{"compound": "C₃H₈ClNO₂", "space_group": "P2₁/c", "method": "r²SCAN+rVV10", "per-atom electron population of the occupied C(2p) states": 2.5, "VBM-referenced center of mass of the occupied C 2p partial DOS [eV]": -5.37, "per-atom electron population of the occupied H(1s) states": 0.6, "VBM-referenced center of mass of the occupied H 1s partial DOS [eV]": -5.71, "per-atom electron population of the occupied O(2p) states": 4.4, "VBM-referenced center of mass of the occupied O 2p partial DOS [eV]": -3.84}